DFT results

Crystal & Symmetry & Method & Result \\
\hline
trigonal Pt$_{2}$Zn$_{2}$Ga intermetallic & P$\bar{3}$m1 & r²SCAN & distance to the convex hull 72 meV atom⁻¹; energy of cohesion 3.95 eV atom⁻¹; D(E$_{F}$) 0.39 per eV per atom; Sommerfeld constant without mass enhancement 4.65 mJ/(mol K²); mass density 12.14 g/cc; formation energy with SOC -0.499 eV atom⁻¹ \\
orthorhombic TaNbNi$_{2}$B$_{2}$ (tantalum niobium nickel boride) & Amm2 & r²SCAN & distance to the convex hull 29 meV atom⁻¹; energy of cohesion 6.63 eV atom⁻¹; D(E$_{F}$) 0.37 per eV per atom; Sommerfeld constant without mass enhancement 5.22 mJ/(mol K²); mass density 10.36 g/cc; formation energy with SOC -0.618 eV atom⁻¹ \\
rhombohedral NbCo$_{2}$Ni intermetallic & R$\bar{3}$m & r²SCAN & distance to the convex hull 14 meV atom⁻¹; energy of cohesion 5.26 eV atom⁻¹; D(E$_{F}$) 0.48 per eV per atom; Sommerfeld constant without mass enhancement 4.48 mJ/(mol K²); mass density 9.41 g/cc \\
hexagonal SrNi$_{2}$Ge (strontium nickel germanide) & P6$_{3}$/mmc & r²SCAN & distance to the convex hull 2 meV atom⁻¹; energy of cohesion 4.16 eV atom⁻¹; D(E$_{F}$) 0.55 per eV per atom; Sommerfeld constant without mass enhancement 5.20 mJ/(mol K²); mass density 6.06 g/cc \\
orthorhombic CoInAl$_{4}$ intermetallic & Pmma & r²SCAN & distance to the convex hull 89 meV atom⁻¹; energy of cohesion 3.75 eV atom⁻¹; D(E$_{F}$) 0.33 per eV per atom; Sommerfeld constant without mass enhancement 4.62 mJ/(mol K²); mass density 4.76 g/cc \\
monoclinic Sc$_{4}$Mg$_{3}$Bi intermetallic & C2/m & r²SCAN & distance to the convex hull 69 meV atom⁻¹; energy of cohesion 3.14 eV atom⁻¹; D(E$_{F}$) 0.78 per eV per atom; Sommerfeld constant without mass enhancement 14.64 mJ/(mol K²); mass density 4.09 g/cc; formation energy with SOC -0.188 eV atom⁻¹ \\
tetragonal Nb$_{2}$Ni$_{2}$In intermetallic & P4/mbm & r²SCAN & distance to the convex hull 79 meV atom⁻¹; energy of cohesion 5.09 eV atom⁻¹; D(E$_{F}$) 0.68 per eV per atom; Sommerfeld constant without mass enhancement 8.05 mJ/(mol K²); mass density 8.99 g/cc \\
Y6As2PTe3 & C2/m & r²SCAN+rVV10 & distance to the convex hull 12 meV atom⁻¹; energy of cohesion 5.40 eV atom⁻¹; D(E$_{F}$) 0.35 per eV per atom; Sommerfeld constant without mass enhancement 10.0 mJ/(mol K²); mass density 5.76 g/cc; formation energy with SOC -1.788 eV atom⁻¹ \\
monoclinic Sn$_{6}$SbSe$_{3}$S$_{2}$ & C2/m & r²SCAN+rVV10 & distance to the convex hull 87 meV atom⁻¹; energy of cohesion 3.48 eV atom⁻¹; D(E$_{F}$) 0.27 per eV per atom; Sommerfeld constant without mass enhancement 7.7 mJ/(mol K²); mass density 5.99 g/cc; formation energy with SOC -0.320 eV atom⁻¹ \\
monoclinic Sr$_{2}$PdBi$_{2}$ intermetallic & C2/m & r²SCAN+rVV10 & distance to the convex hull 41 meV atom⁻¹; energy of cohesion 3.55 eV atom⁻¹; D(E$_{F}$) 0.56 per eV per atom; Sommerfeld constant without mass enhancement 6.65 mJ/(mol K²); mass density 7.67 g/cc; formation energy with SOC -0.854 eV atom⁻¹ \\
rhombohedral Ti$_{3}$Rh$_{4}$Au intermetallic & R$\bar{3}$m & r²SCAN & distance to the convex hull 21 meV atom⁻¹; energy of cohesion 5.66 eV atom⁻¹; D(E$_{F}$) 0.61 per eV per atom; Sommerfeld constant without mass enhancement 11.44 mJ/(mol K²); mass density 10.51 g/cc; formation energy with SOC -0.757 eV atom⁻¹ \\
La2AuZn3 & Pmm2 & r²SCAN & distance to the convex hull 15 meV atom⁻¹; energy of cohesion 3.16 eV atom⁻¹; D(E$_{F}$) 0.83 per eV per atom; Sommerfeld constant without mass enhancement 11.70 mJ/(mol K²); mass density 8.03 g/cc; formation energy with SOC -0.562 eV atom⁻¹ \\
orthorhombic BaZn$_{2}$Bi$_{2}$ intermetallic & Pnma & r²SCAN+rVV10 & distance to the convex hull 17 meV atom⁻¹; energy of cohesion 2.63 eV atom⁻¹; D(E$_{F}$) 0.02 per eV per atom; Sommerfeld constant without mass enhancement 0.25 mJ/(mol K²); mass density 7.83 g/cc; formation energy with SOC -0.472 eV atom⁻¹ \\
ScMn2 & Cmcm & r²SCAN & distance to the convex hull 7 meV atom⁻¹; energy of cohesion 3.63 eV atom⁻¹; D(E$_{F}$) 0.76 per eV per atom; Sommerfeld constant without mass enhancement 5.37 mJ/(mol K²); mass density 5.12 g/cc \\
orthorhombic ordered Sr$_{2.5}$Ca$_{0.5}$Ag & Immm & r²SCAN & distance to the convex hull 60 meV atom⁻¹; energy of cohesion 2.20 eV atom⁻¹; D(E$_{F}$) 0.76 per eV per atom; Sommerfeld constant without mass enhancement 7.12 mJ/(mol K²); mass density 3.33 g/cc \\
tetragonal Ti$_{4}$RhAu intermetallic & P4/mmm & r²SCAN & distance to the convex hull 30 meV atom⁻¹; energy of cohesion 5.11 eV atom⁻¹; D(E$_{F}$) 0.49 per eV per atom; Sommerfeld constant without mass enhancement 6.96 mJ/(mol K²); mass density 8.43 g/cc; formation energy with SOC -0.523 eV atom⁻¹ \\
rhombohedral Ti$_{2}$W$_{3}$ intermetallic & R$\bar{3}$m & r²SCAN & distance to the convex hull 23 meV atom⁻¹; energy of cohesion 6.70 eV atom⁻¹; D(E$_{F}$) 1.03 per eV per atom; Sommerfeld constant without mass enhancement 12.15 mJ/(mol K²); mass density 13.48 g/cc; formation energy with SOC -0.026 eV atom⁻¹ \\
LaZrCu10 & Pmmm & r²SCAN & distance to the convex hull 44 meV atom⁻¹; energy of cohesion 4.14 eV atom⁻¹; D(E$_{F}$) 0.68 per eV per atom; Sommerfeld constant without mass enhancement 19.2 mJ/(mol K²); mass density 8.23 g/cc \\
orthorhombic Ni$_{2}$ZrGe (nickel zirconium germanide) & Cmcm & r²SCAN & distance to the convex hull 75 meV atom⁻¹; energy of cohesion 5.31 eV atom⁻¹; D(E$_{F}$) 0.62 per eV per atom; Sommerfeld constant without mass enhancement 5.80 mJ/(mol K²); mass density 8.20 g/cc \\
triclinic Ta$_{2}$Nb$_{4}$W intermetallic & P$\bar{1}$ & r²SCAN & distance to the convex hull 23 meV atom⁻¹; energy of cohesion 7.10 eV atom⁻¹; D(E$_{F}$) 1.14 per eV per atom; Sommerfeld constant without mass enhancement 18.76 mJ/(mol K²); mass density 12.33 g/cc; formation energy with SOC -0.009 eV atom⁻¹ \\
Sc4SeS2 & R-3m & r²SCAN & distance to the convex hull 33 meV atom⁻¹; energy of cohesion 5.23 eV atom⁻¹; D(E$_{F}$) 0.46 per eV per atom; Sommerfeld constant without mass enhancement 7.49 mJ/(mol K²); mass density 3.87 g/cc \\
monoclinic NbWSe$_{5}$ (niobium tungsten selenide) & P2$_{1}$/m & r²SCAN+rVV10 & distance to the convex hull 62 meV atom⁻¹; energy of cohesion 4.76 eV atom⁻¹; D(E$_{F}$) 0.17 per eV per atom; Sommerfeld constant without mass enhancement 2.80 mJ/(mol K²); mass density 7.24 g/cc; formation energy with SOC -0.651 eV atom⁻¹ \\
monoclinic Sc$_{2}$NiCu$_{6}$ intermetallic & C2/m & r²SCAN & distance to the convex hull 101 meV atom⁻¹; energy of cohesion 4.16 eV atom⁻¹; D(E$_{F}$) 0.38 per eV per atom; Sommerfeld constant without mass enhancement 8.01 mJ/(mol K²); mass density 7.31 g/cc \\
monoclinic trisilver tetroxide (Ag$_{3}$O$_{4}$) & P2$_{1}$/c & r²SCAN & distance to the convex hull 45 meV atom⁻¹; energy of cohesion 2.95 eV atom⁻¹; D(E$_{F}$) 0.38 per eV per atom; Sommerfeld constant without mass enhancement 6.23 mJ/(mol K²); mass density 7.04 g/cc \\